Simulation summary

Q: What does r2SCAN with HSE06 band edges give for a La contact on AlGaSb₂ (110) (remark: this method failed a lab check: a barrier's change between two contacts on one III–V crystal; this method failed a lab check: a barrier's change between two nitrides or other such compounds on Si or Ge)?
A: The electron barrier is 0.14 eV and the hole barrier is 0.71 eV.

Q: What does r2SCAN with HSE06 band edges give for a HfGa₂ contact on CdZnTe₂ (001) (remark: this method failed its lab check)?
A: The electron barrier is 0.87 eV and the hole barrier is 0.60 eV.

Task: estimate the r2SCAN+rVV10 with HSE06 band edges result for RuAl (110) deposited on YF₃ (111).
Answer: electron barrier 3.88 eV

Q: What does DFT-r2SCAN give for the interface of NiAl(001) on GaAs(001) (remark: an idealized interface; this method failed its lab check on Si and Ge)?
A: The electron barrier is 0.47 eV and the hole barrier is 0.49 eV.

Q: What does r2SCAN with HSE06 band edges give for VH2 on AlN(0001) (remark: this method failed its lab check)?
A: The electron barrier is 1.55 eV and the hole barrier is 4.06 eV.

Q: What does DFT-HSE06 give for Al in place of Si at the interface of ScSi(010) on Si(001) (1.69×10¹⁴ per cm²) (remark: a nearly equal site gives another shift; the Fermi level reaches a band edge; a lone dopant may differ; an idealized interface; the same calculation in r2SCAN failed its lab check)?
A: The electron barrier is 0.10 eV and the hole barrier is 1.05 eV.

Task: estimate the r2SCAN+rVV10 with HSE06 band edges result for cubic ZrN (100) on top of L-Mg₂NF (001) (remark: this method failed a lab check: a barrier's change between two metals on one substrate).
Answer: electron barrier 0.58 eV and hole barrier 3.10 eV

Task: estimate the r2SCAN with HSE06 band edges result for a TiCu₂Al contact on 6H-SiC (0001) (remark: this method failed its lab check).
Answer: electron barrier 1.04 eV and hole barrier 1.87 eV